1. BaSi2O2N2 (Pbcn), V_N center: DD-RSH-CAM (3+/2+) CTL above the VBM 1.39 eV, (3+/2+) CTL below the CBM 4.40 eV, (2+/+) CTL above the VBM 3.47 eV, (2+/+) CTL below the CBM 2.31 eV, (+/0) CTL above the VBM 4.05 eV, donor ionization energy (+/0) 1.74 eV
2. amorphous In56Mg24Si20 oxide: r²SCAN+rVV10 (remark: a learned potential made the glass) Cahill–Pohl κ_min at 300 K 0.97 W/m·K, high-T Cahill-Watson-Pohl minimum thermal conductivity 1.1 W/m·K, longitudinal sound speed cL 5.30 km s⁻¹, transverse sound speed cT 2.66 km s⁻¹
3. C10H7BrClNO (P-1): r²SCAN+rVV10 elastic modulus c11 17.6 GPa, elastic modulus c12 8.2 GPa, elastic modulus c13 8.8 GPa, elastic modulus c22 17.3 GPa, elastic modulus c23 5.9 GPa, elastic modulus c33 30.9 GPa
4. ThPSe (P4/nmm): r2SCAN meta-GGA 400–700 nm absorption cross section per volume of a sphere in water in the small-particle limit 9.5 μm²/μm³, 700–1350 nm absorption cross section per volume of a sphere in water in the small-particle limit 14 μm²/μm³
5. BiCuP2Se6 (R-3), 300 K: r²SCAN+rVV10 median mean free path Λ of thermal energy carriers 32 nm, median velocity of the phonons responsible for heat conduction 1.6 km s⁻¹, median τ of heat-carrying phonons 15 ps
6. MnIn2TiO6 (R3): r²SCAN+U electron density-of-states effective mass 0.24 m0, CB effective density of states at 300 K 2.9e+18 cm⁻³, ΔE to next CB (same spin) 0.58 eV, energy distance to the bottom of the conduction band of opposite spin 0.14 eV, hole effective mass 2.0 m0, m*_DOS,h 1.9 m0
7. CsKCoBr4 (P21/m): HSE06 hybrid DFT calculated energy gap 4.19 eV
8. InGaP2(110) with a HfB2 overlayer: r²SCAN with HSE06 band edges (remark: this method failed a lab check: a barrier's change between two contacts on one III–V crystal; this method failed a lab check: a barrier's change between two nitrides or other such compounds on Si or Ge) electron barrier height 0.820 eV, hole barrier height 0.913 eV
9. amorphous Sb5S48Te47: r²SCAN+rVV10 (remark: a learned potential made the glass) density 4.414 g cm⁻³, Young's modulus 17.4 GPa, mean coordination number ⟨r⟩ 2.17, average bond distance 2.521 Å, formation energy E_f 0.103 eV per atom
10. NbRhGe (P-6m2): HSE06 hybrid DFT calculated energy gap 0.00 eV
11. CrPt2 (I4/mmm): r2SCAN meta-GGA B0 222 GPa
12. glassy B2O3-Al2O3-ZnO (40 mol% ZnO and 20 mol% Al2O3, balance B2O3): r²SCAN+rVV10 (remark: a learned potential made the glass) density 3.050 g cm⁻³, Young's modulus 64.711 GPa, cation coordination number (mean) 3.715, average bond distance 1.677 Å, formation energy E_f -2.507 eV per atom